First-principles data

Within SevenNet-l3i5 (machine-learned potential), Hg3S2Se [P3m1, no. 156] is found to have a cell volume of 339.9 Å³ and a number of formula units Z of 2.
Within optPBE-vdW, Y3ZnIn2Al3 [P-62m, no. 189] is found to have a cell volume of 203.7 Å³ and a number of atoms in the cell of 9.
Within PBEsol, Ga4GeS8 [C2/m, no. 12] (remark: doubtful: it relaxed to a cell whose proportions differ from the given one's by over 8%) is found to have a unit cell volume (Z = 2) of 536.6 Å³.
C2H4FNS [P-1, no. 2] was studied in HSE06+D3 (remark: doubtful: two programs disagree under rev-vdW-DF2), where its volume of the conventional unit cell (Z = 2) equals 208.6 Å³.
Within r2SCAN+D4, 2H-WSe2 is found to have a volume of the conventional unit cell of 124.9 Å³ and a number of formula units Z of 2.
Within r2SCAN+U, BaCo(CO3)F2 [P63, no. 173] is found to have a unit cell volume of 201.4 Å³ and a number of atoms in the cell of 16.
SrCaMgP2 [Cmc21, no. 36] was studied in r2SCAN, where its volume of the unit cell equals 498.4 Å³ and its number of formula units Z equals 4.
MoRu3Ge2 [P4/mmm] was studied in HSE06, where its cell volume V equals 81.89 Å³ and its number of atoms in the cell equals 6.
AuIn2 [Fm-3m, no. 225] was studied in SCAN, where its volume of the conventional unit cell (12 atoms) equals 272.7 Å³.
Within LDA, YZrPSe [R3m, no. 160] is found to have a cell volume (hexagonal axes, 12 atoms) of 243.7 Å³.
KNbO3 [Pm-3m] was studied in PET-OMAD-S (machine-learned potential), where its unit cell volume (Z = 1) equals 63.43 Å³.
Within r2SCAN+U, Ba2UTiO6 [I4/mmm, no. 139] is found to have a conventional cell volume of 300.2 Å³ and a number of formula units Z of 2.
Within r2SCAN+D3(BJ)-ATM, VS2IBr [P-1, no. 2] is found to have a unit cell volume of 251.0 Å³ and a number of formula units Z of 2.
Ca2Cu [Pnma, no. 62] was studied in PBEsol, where its conventional cell volume (12 atoms) equals 350.6 Å³.
Within r2SCAN+U, Ca7Cu16ZnO32 [P-4, no. 81] is found to have a unit cell volume (56 atoms) of 602.0 Å³.
Ga2O2Se [I4/mmm, no. 139] was studied in LDA, where its unit-cell volume equals 130.2 Å³ and its number of atoms in the cell equals 10.